According to DFT-r2SCAN, Ni$_{2}$Mg$_{4}$La in Cmmm has a 400–700 nm absorption cross section per volume of a sphere in water in the small-particle limit of 17 μm²/μm³ and a 700–1350 nm absorption cross section per volume of a sphere in water in the small-particle limit of 4.4 μm²/μm³.
At the DFT-r2SCAN level, Sc6Cu5Al in Cmmm shows a 400–700 nm absorption cross section per volume of a sphere in water in the small-particle limit of 22 μm²/μm³ and a 700–1350 nm absorption cross section per volume of a sphere in water in the small-particle limit of 9.5 μm²/μm³.
According to DFT-r2SCAN, Nb in Fddd has a 400–700 nm absorption cross section per volume of a sphere in water in the small-particle limit of 11 μm²/μm³ and a 700–1350 nm absorption cross section per volume of a sphere in water in the small-particle limit of 4.0 μm²/μm³.
According to DFT-r2SCAN, Ga$_{3}$Pt$_{2}$Mg$_{3}$ in Cmcm has a 400–700 nm absorption cross section per volume of a sphere in water in the small-particle limit of 22 μm²/μm³ and a 700–1350 nm absorption cross section per volume of a sphere in water in the small-particle limit of 3.1 μm²/μm³.
At the r²SCAN+rVV10 level, Y4PI5 in C2/m shows a 400–700 nm absorption cross section per volume of a sphere in water in the small-particle limit of 20 μm²/μm³ and a 700–1350 nm absorption cross section per volume of a sphere in water in the small-particle limit of 10 μm²/μm³.
According to DFT-r2SCAN, Mg4NiAg2 in R-3m has a 400–700 nm absorption cross section per volume of a sphere in water in the small-particle limit of 17 μm²/μm³ and a 700–1350 nm absorption cross section per volume of a sphere in water in the small-particle limit of 3.6 μm²/μm³.
At the r²SCAN+rVV10 level, SrIrGe in P4/nmm shows a 400–700 nm absorption cross section per volume of a sphere in water in the small-particle limit of 20 μm²/μm³ and a 700–1350 nm absorption cross section per volume of a sphere in water in the small-particle limit of 9.1 μm²/μm³.
According to r²SCAN+rVV10, PdCeTlSe$_{3}$ in P2$_{1}$/m has a 400–700 nm absorption cross section per volume of a sphere in water in the small-particle limit of 11 μm²/μm³ and a 700–1350 nm absorption cross section per volume of a sphere in water in the small-particle limit of 4.7 μm²/μm³.
According to DFT-r2SCAN, Ga$_{4}$RhBa in Pmma has a 400–700 nm absorption cross section per volume of a sphere in water in the small-particle limit of 15 μm²/μm³ and a 700–1350 nm absorption cross section per volume of a sphere in water in the small-particle limit of 6.3 μm²/μm³.
At the DFT-r2SCAN level, Fe$_{2}$NbZr in Fm-3m shows a 400–700 nm absorption cross section per volume of a sphere in water in the small-particle limit of 11 μm²/μm³ and a 700–1350 nm absorption cross section per volume of a sphere in water in the small-particle limit of 4.2 μm²/μm³.
At the DFT-r2SCAN level, ordered Mg$_{1.5}$Zn$_{4.5}$Cu in Immm shows a 400–700 nm absorption cross section per volume of a sphere in water in the small-particle limit of 9.5 μm²/μm³ and a 700–1350 nm absorption cross section per volume of a sphere in water in the small-particle limit of 1.7 μm²/μm³.
According to DFT-r2SCAN, Sc5MgPt6 in Immm has a 400–700 nm absorption cross section per volume of a sphere in water in the small-particle limit of 35 μm²/μm³ and a 700–1350 nm absorption cross section per volume of a sphere in water in the small-particle limit of 3.7 μm²/μm³.